Computed values

B2 YIr (space group Pm-3m) | LAK | cell volume V 41.48 Å³ | number of formula units Z 1 | volume per atom 20.74 Å³
Li3Bi (space group P63/mmc) | PET-MAD-S 1.6 (machine-learned potential) | cell volume V (8 atoms) 167.3 Å³